SrCaAg2Zn2Si4 (C222) by mBEEF => cell volume V 383.4 Å³, number of formula units Z 2
ordered Mg0.5Zn0.5O (P3m1) by MACE-MPA-0 (machine-learned potential) => unit cell volume (4 atoms) 49.04 Å³
Ba2Bi2O5 (P21/c) by r²SCAN => conventional cell volume 339.3 Å³, number of formula units Z 2
Nb3InC (Cmcm) by PET-OMat-S (machine-learned potential) => unit cell volume 330.4 Å³, number of atoms in the cell 20, volume per atom 16.52 Å³
Be2Zn2Se3Te (R3m) by PET-OMAD-S (machine-learned potential) => volume of the unit cell (hexagonal axes) 502.2 Å³, number of formula units Z 3
Cr3Ga3Al6Si (P63/mmc) by GGA-PBE => cell volume (Z = 2) 383.5 Å³
PbLaAgSeTe2 (Cmcm) by BLYP => unit-cell volume (24 atoms) 799.2 Å³
Co4Be17Al3 (I-42m) by r²SCAN => unit cell volume (48 atoms) 410.4 Å³
RbCdBrCl2 (P4/mmm) by r2SCAN+rVV10 => cell volume V 146.6 Å³, number of atoms in the cell 5, volume per atom 29.33 Å³
Zn4TeSe2S (P-42m) by GGA-PBEsol => conventional cell volume 183.1 Å³, number of atoms in the cell 8
RhCu (Pm-3m) by TPSS => unit cell volume 25.63 Å³, number of formula units Z 1, volume per atom 12.81 Å³
La13Nd6O28 (P-3m1) by r²SCAN => volume of the unit cell 760.5 Å³, number of formula units Z 1